DFT results

Task: estimate the r2SCAN+rVV10 result for ZrO2–La2O3–Al2O3–Nb2O5 glass (54 mol% ZrO2, 22.6 mol% La2O3, 18.2 mol% Al2O3, 5.1 mol% Nb2O5) (remark: a learned potential made the glass; this method failed its lab check; its conductivities tend to be low).
Answer: κAF(300 K) 0.837 W/m-K and thermal diffusivity a (T = 300 K) 0.362 mm²/s

Task: estimate the r2SCAN with hybrid band edges result for P0.7La0.3O2.2 in contact with 4H-SiC (remark: a learned potential made the glass).
Answer: valence band step from the insulator to the semiconductor 2.033 eV